First-principles data

Crystal, Space group, Method, Result
VCo4Zn3, "I4/mmm, No. 139", DFT (r2SCAN), vanadium 3d occupation number per atom 4.0; centroid of the occupied V 3d PDOS (EF = 0) -2.23 eV; cobalt 3d occupation number per atom 8.0; centroid of the occupied Co 3d PDOS (EF = 0) -2.02 eV; zinc 3d occupation number per atom 9.9; centroid of the occupied Zn 3d PDOS (EF = 0) -7.23 eV
Ba3Pd2Ag2Zn4, P-3m1, DFT (r2SCAN), zinc 3d occupation number per atom 10; centroid of the occupied Zn 3d PDOS (EF = 0) -7.48 eV
Hf2MnRu, "P4/mmm, No. 123", DFT (r2SCAN), hafnium 5d occupation number per atom 3.0; centroid of the occupied Hf 5d PDOS (EF = 0) -2.47 eV; manganese 3d occupation number per atom 5.7; centroid of the occupied Mn 3d PDOS (EF = 0) -2.21 eV; ruthenium 4d occupation number per atom 7.4; centroid of the occupied Ru 4d PDOS (EF = 0) -2.76 eV
Nd2CdGe2, P4/mbm, DFT (r2SCAN), germanium 4p occupation number per atom 3.1; centroid of the occupied Ge 4p PDOS (EF = 0) -2.44 eV
V2CoNiIr2Al2, "P-4m2, No. 115", DFT (r2SCAN), iridium 5d occupation number per atom 8.0; centroid of the occupied Ir 5d PDOS (EF = 0) -4.12 eV; aluminum 3p occupation number per atom 2.6; centroid of the occupied Al 3p PDOS (EF = 0) -4.38 eV
LaIrZn, Pnma, DFT (r2SCAN), lanthanum 5d occupation number per atom 2.4; centroid of the occupied La 5d PDOS (EF = 0) -2.76 eV; lanthanum 4f occupation number per atom 0.2; centroid of the occupied La 4f PDOS (EF = 0) -1.90 eV; iridium 5d occupation number per atom 8.2; centroid of the occupied Ir 5d PDOS (EF = 0) -2.30 eV
Sc12Ni6Ge, Im-3, DFT (r2SCAN), scandium 3d occupation number per atom 1.9; centroid of the occupied Sc 3d PDOS (EF = 0) -1.50 eV; nickel 3d occupation number per atom 8.9; centroid of the occupied Ni 3d PDOS (EF = 0) -2.21 eV; germanium 4s occupation number per atom 1.5; centroid of the occupied Ge 4s PDOS (EF = 0) -8.63 eV
RbAuI2Br2, "P2_1/c, No. 14", r2SCAN+rVV10, rubidium 4p occupation number per atom 6.0; VBM-referenced center of mass of the occupied Rb 4p partial DOS -9.78 eV; gold 5d occupation number per atom 9.3; VBM-referenced center of mass of the occupied Au 5d partial DOS -4.03 eV; iodine 5p occupation number per atom 5.3; VBM-referenced center of mass of the occupied I 5p partial DOS -1.43 eV
PuReB2, Pnma, DFT (r2SCAN), plutonium 6d occupation number per atom 2.5; centroid of the occupied Pu 6d PDOS (EF = 0) -3.47 eV; plutonium 5f occupation number per atom 5.2; centroid of the occupied Pu 5f PDOS (EF = 0) -1.31 eV; rhenium 5d occupation number per atom 5.7; centroid of the occupied Re 5d PDOS (EF = 0) -2.92 eV
TiPdCu2, "Pmmn, No. 59", DFT (r2SCAN), titanium 3d occupation number per atom 2.9; centroid of the occupied Ti 3d PDOS (EF = 0) -2.35 eV; palladium 4d occupation number per atom 9.3; centroid of the occupied Pd 4d PDOS (EF = 0) -3.97 eV; copper 3d occupation number per atom 9.7; centroid of the occupied Cu 3d PDOS (EF = 0) -3.22 eV
AuSnP2, "C2/m, No. 12", DFT (r2SCAN), phosphorus 3p occupation number per atom 3.4; centroid of the occupied P 3p PDOS (EF = 0) -4.72 eV
Sc5Pt2Te2, "Cmce, No. 64", DFT (r2SCAN), tellurium 5p occupation number per atom 4.7; centroid of the occupied Te 5p PDOS (EF = 0) -3.91 eV
V2NiPd8, "C2/m, No. 12", DFT (r2SCAN), vanadium 3d occupation number per atom 3.7; centroid of the occupied V 3d PDOS (EF = 0) -2.13 eV; nickel 3d occupation number per atom 8.7; centroid of the occupied Ni 3d PDOS (EF = 0) -1.94 eV; palladium 4d occupation number per atom 9.3; centroid of the occupied Pd 4d PDOS (EF = 0) -3.12 eV
ScCo2NiC, "P4/mmm, No. 123", DFT (r2SCAN), scandium 3d occupation number per atom 1.9; centroid of the occupied Sc 3d PDOS (EF = 0) -2.70 eV; cobalt 3d occupation number per atom 7.7; centroid of the occupied Co 3d PDOS (EF = 0) -2.63 eV; nickel 3d occupation number per atom 8.7; centroid of the occupied Ni 3d PDOS (EF = 0) -2.63 eV
Ta4Nb4V, "I4/mmm, No. 139", DFT (r2SCAN), tantalum 5d occupation number per atom 4.0; centroid of the occupied Ta 5d PDOS (EF = 0) -1.80 eV; niobium 4d occupation number per atom 4.3; centroid of the occupied Nb 4d PDOS (EF = 0) -1.68 eV; vanadium 3d occupation number per atom 3.8; centroid of the occupied V 3d PDOS (EF = 0) -1.57 eV
TaCoIrCu, "F-43m, No. 216", DFT (r2SCAN), copper 3d occupation number per atom 9.7; centroid of the occupied Cu 3d PDOS (EF = 0) -2.63 eV
Ce(AsO4)F, "Pnma, No. 62", DFT (r2SCAN), cerium 5d occupation number per atom 1.3; VBM-referenced center of mass of the occupied Ce 5d partial DOS -3.10 eV; cerium 4f occupation number per atom 0.8; VBM-referenced center of mass of the occupied Ce 4f partial DOS -1.51 eV; arsenic 4s occupation number per atom 0.5; VBM-referenced center of mass of the occupied As 4s partial DOS -7.71 eV
cobalt(II) metasilicate orthopyroxene, -, r2SCAN+U, cobalt 3d occupation number per atom 7.2; VBM-referenced center of mass of the occupied Co 3d partial DOS -2.51 eV; silicon 3p occupation number per atom 0.9; VBM-referenced center of mass of the occupied Si 3p partial DOS -5.67 eV; oxygen 2p occupation number per atom 5.2; VBM-referenced center of mass of the occupied O 2p partial DOS -3.95 eV
Cd(NH2)I, "Pmma, No. 51", r2SCAN+rVV10, iodine 5p occupation number per atom 5.7; VBM-referenced center of mass of the occupied I 5p partial DOS -1.39 eV
PdAu3Ga2, "C2/m, No. 12", DFT (r2SCAN), palladium 4d occupation number per atom 9.3; centroid of the occupied Pd 4d PDOS (EF = 0) -3.55 eV; gold 5d occupation number per atom 9.7; centroid of the occupied Au 5d PDOS (EF = 0) -4.73 eV; gallium 4s occupation number per atom 1.2; centroid of the occupied Ga 4s PDOS (EF = 0) -6.96 eV
Cu4Ag3Au2, "C2/m, No. 12", DFT (r2SCAN), copper 3d occupation number per atom 9.8; centroid of the occupied Cu 3d PDOS (EF = 0) -2.48 eV; silver 4d occupation number per atom 9.9; centroid of the occupied Ag 4d PDOS (EF = 0) -5.02 eV; gold 5d occupation number per atom 9.8; centroid of the occupied Au 5d PDOS (EF = 0) -4.79 eV
WFe3, "Immm, No. 71", DFT (r2SCAN), tungsten 5d occupation number per atom 5.1; centroid of the occupied W 5d PDOS (EF = 0) -3.32 eV; iron 3d occupation number per atom 6.7; centroid of the occupied Fe 3d PDOS (EF = 0) -2.73 eV
Gd3Pt2Si4, "C2/m, No. 12", DFT (r2SCAN), silicon 3p occupation number per atom 3.0; centroid of the occupied Si 3p PDOS (EF = 0) -3.28 eV
MgMnAsO6, "P-31c, No. 163", r2SCAN+U, manganese 3d occupation number per atom 4.8; centroid of the occupied Mn 3d PDOS (EF = 0) -4.01 eV; arsenic 4s occupation number per atom 0.6; centroid of the occupied As 4s PDOS (EF = 0) -9.28 eV; arsenic 4p occupation number per atom 1.1; centroid of the occupied As 4p PDOS (EF = 0) -5.61 eV